Simulation summary

Crystal  Space group  Case  Theory  Remark  Result  observed
Pd9Cu2Bi  P4/mmm  -  DFT (r2SCAN)  -  intensity reflection coefficient at 450 nm 60 %; intensity reflection coefficient at 550 nm 64 %; intensity reflection coefficient at 633 nm 66 %; intensity reflection coefficient at 650 nm 67 %  -
Ta2NiIrPt2Zn2  C222  -  hybrid DFT (HSE06)  -  theoretical band gap 0.0 eV  -
Ta4Pt5Ge5  P1, no. 1  substitutional Si impurity at the Ge site (Si_Ge) (9-fold site), 1 of 10 replaced  hybrid DFT (HSE06)  doubtful: it includes the strain energy of another functional's geometry  substitution energy E_sub -0.2 eV  -
MgZrCoNi  F-43m, no. 216  -  DFT (r2SCAN)  -  ωp 3.91 eV; root-mean-square Fermi velocity 4.66 ×10⁵ m/s; resistivity–mean free path product (ρλ) 15.5 ×10⁻¹⁶ Ω m²  -
GeSe2  I-42d, no. 122  under biaxial strain of +2.4% in the (001) plane, other dimensions fixed  G0W0+BSE  -  electron–hole binding energy of the lowest direct excitonic state 0.268 eV; lowest bright exciton energy 3.249 eV; n_BSE(589 nm) 2.637  unstrained GeSe2 (phase not stated): refractive index = 3.32 (at 589 nm, greatest principal value)
Ag7NbS6  Pc, no. 7  -  r2SCAN shifted to the HSE06 gap  -  theoretical optical absorption onset relative to Eg 0.39 eV; threshold energy for direct absorption of 10 per micrometer 2.51 eV; α_dir(589 nm) 0.78 per μm; photovoltaic efficiency limit of a 0.5 μm film from direct optical transitions 18.8 %  -
Li4Ba2SrBi4  Immm, no. 71  -  r2SCAN+rVV10  -  theoretical density 6.41 g cm⁻³; E_hull (compound itself excluded from the hull) -4 meV/atom; cohesive energy of the solid 3.04 eV atom⁻¹; DOS(EF) 0.13 per eV per atom  -
NbWTa2Te8  Pmm2, no. 25  -  rev-vdW-DF2  -  density of states N(E) averaged over approximately EF ± 0.4 eV 0.650 states/eV per atom  -
C11H11N5O7  Cc  -  r2SCAN+rVV10  -  nearest-neighbour bond length d(H–N) 1.04 angstrom; nearest-neighbour bond length d(C–H) 1.08 angstrom; nearest-neighbour bond length d(O–N) 1.22 angstrom; nearest-neighbour bond length d(C–O) 1.24 angstrom; nearest-neighbour bond length d(C–N) 1.34 angstrom; minimum C–C interatomic distance 1.36 angstrom  -
Ag2Se3  Fdd2, no. 43  (110) facet  r2SCAN+rVV10  -  surface energy 0.4 J m-2  -
SrP3  C2/m, no. 12  -  r2SCAN+SOC  The undoped crystal's own electrons and holes change the coefficient by 10 μV/K or more up to 10¹⁸ per cm³ at 600 K and up to 10¹⁹ at 900 K, and the second set's often at heavier doping and lower temperature too. Those values, of which some even have their sign reversed, hang on the gap, and on giving electrons and holes the same relaxation time. r2SCAN usually makes a gap too narrow. HSE06 gives these bands a gap of 0.96 eV  intrinsic conductivity normalised by the scattering time τ along the axis of highest σ at 300 K 8.8e-05 ×10¹⁸ per Ω m s; intrinsic conductivity normalised by the scattering time τ along the axis of highest σ at 600 K 0.067 ×10¹⁸ per Ω m s; intrinsic conductivity normalised by the scattering time τ along the axis of highest σ at 900 K 0.76 ×10¹⁸ per Ω m s; intrinsic conductivity per relaxation time σ/τ at 300 K along the second most conductive axis 2.4e-05 ×10¹⁸ per Ω m s; intrinsic conductivity per relaxation time σ/τ at 600 K along the second most conductive axis 0.016 ×10¹⁸ per Ω m s; intrinsic conductivity per relaxation time σ/τ at 900 K along the second most conductive axis 0.18 ×10¹⁸ per Ω m s  -
RbCr3S3  P63/m, no. 176  calculated at 600 K  DFT (r2SCAN)  -  median mean free path of heat carriers 5.5 nm; κ-weighted median phonon speed 2.0 km s⁻¹; thermal-conductivity-weighted median phonon lifetime 1.8 ps  -
rhombohedral Al4C3  R-3m  Si on Al's site, site 6c at 0 0 0.13, in the growth that favours it most  r2SCAN with HSE06 band edges  further charges may be stable  defect formation energy at mid-gap -0.08 eV  -
Al0.6875Ga0.3125Sb/In0.125Al0.875Sb heterojunction, strained to InAs (001)  -  -  HSE06+SOC  -  conduction band step from Al0.6875Ga0.3125Sb to In0.125Al0.875Sb -0.023 eV; valence band step from In0.125Al0.875Sb to Al0.6875Ga0.3125Sb 0.040 eV; theoretical energy gap of Al0.6875Ga0.3125Sb 1.298 eV; theoretical energy gap of In0.125Al0.875Sb 1.315 eV  -
Ba4Au  Cm, no. 8  -  DFT (r2SCAN)  -  net spin moment μS from a spin-orbit calculation 0.15 μB per formula unit  -
CsSH  I4/m, no. 87  (101) facet, H termination above CsS2H  r2SCAN+rVV10  -  E − E_VBM of occupied surface states 0.12 eV; isotropic surface stress f (tensile positive) 0.2 N/m  -
Pt2AuB  R-3m  -  DFT (r2SCAN)  -  interband ε2 at 3 eV 11; interband ε2 at 5 eV 11  -
ReBr3  R-3m, no. 166  calculated at 300 K  r2SCAN+rVV10  -  percentage ratio of third-order to harmonic forces under classical thermal sampling 15; 100 × τ_4ph⁻¹/τ_total⁻¹ for heat-carrying modes 12; coherences' conductivity κC as a percentage of total lattice thermal conductivity 11  -
Ba8Se3S4  C2/m, no. 12  -  r2SCAN+rVV10  -  formation energy from the elements -2.2 eV atom⁻¹  -
YZrRh  Pmmn, no. 59  -  DFT (r2SCAN)  -  spectral width of the hyperbolic regime 0.00 eV; absorptive part ε2 of the interband dielectric function averaged from 800 to 2500 nm 35  -
cubic perovskite RbHgF3  Pm-3m  -  DFT (r2SCAN)  -  first-order pressure coefficient of the electronic gap -9.4 meV/GPa; theoretical volume deformation potential of the band gap aV 0.57 eV; theoretical hydrostatic deformation potential of the lowest direct gap (dE/d ln V) -6.86 eV; bulk modulus 60.5 GPa  -
hexagonal NdGa2 (0001) on top of γ-Sr2GeSe4 (010), fit 2  -  -  r2SCAN+rVV10  this method failed a lab check: work of separation  W_sep 0.633 J m-2  -
YCuGa2  R-3m, no. 166  -  DFT (r2SCAN)  -  EFG Vzz (Y) 0.14 ×10²¹ V/m²; asymmetry parameter η of the Y EFG tensor 0.00; EFG Vzz (Cu) 1.12 ×10²¹ V/m²; asymmetry parameter η of the Cu EFG tensor 0.00; Cu quadrupolar coupling magnitude 5.96 MHz; highest nuclear quadrupole resonance frequency of copper 2.98 MHz  -
Be2ZnP2  P-4m2, no. 115  -  DFT (r2SCAN)  -  modulus of rigidity 56 GPa; elastic modulus 139 GPa  -
Cu6Fe2GeS8  P-4m2, no. 115  -  BEEF-vdW  not the ground state  density of states N(E) averaged over approximately EF ± 0.4 eV 0.445 states/eV per atom; spin polarisation near the Fermi level 29.64 %; maximum local spin moment 2.870 Bohr magnetons  -
ZnGaON  Pca21, no. 29  -  r2SCAN shifted to the HSE06 gap  -  refractive index n (λ → ∞) 2.09; electronic part of the relative permittivity (εel) 4.38; refractive index n (λ = 589 nm) 2.18; long-wavelength birefringence 0.030; birefringence value (Δn) at λ = 589 nm 0.046; threshold energy for direct absorption of 1 per micrometer 2.70 eV  -
Cu3NbO4  I-42m, no. 121  (112) facet, O termination above Cu3Nb and, on the other side, 3 O termination above Cu3Nb  DFT (r2SCAN)  -  mean tensile surface stress τ (in-plane average) -0.7 N/m  -
CaMgMo2O8  I-4m2, no. 119  -  DFT (r2SCAN)  -  theoretical band gap 4.2 eV  -
RbKSrCl4  I4mm, no. 107  -  r2SCAN+rVV10  -  density of states effective mass for electrons 0.48 mₑ; conduction band effective density of states Nc at 300 K 8.2e+18 per cm³; energy separation between the two lowest conduction bands 0.86 eV; effective mass of holes 5.4 mₑ; density of states effective mass of holes 7.1 mₑ; effective density of states at the valence band edge at 300 K 4.7e+20 per cm³  -
BaZn4  I4/mmm, no. 139  -  DFT (r2SCAN)  elastically unstable  elastic tensor component C11 85.9 GPa; elastic tensor component C12 13.8 GPa; elastic tensor component C13 36.1 GPa; elastic tensor component C33 40.4 GPa; elastic tensor component C44 19.8 GPa; elastic tensor component C66 -1.0 GPa  -
Yb2PdPtSb2  P-4m2, no. 115  1/1 superlattice  LAK  4f levels left out  theoretical band gap 0.0 eV  -
YScS4  P-1, no. 2  -  BEEF-vdW  -  alloy formation enthalpy from the C2/m parent compounds YS2 and ScS2 12.70 meV/atom  -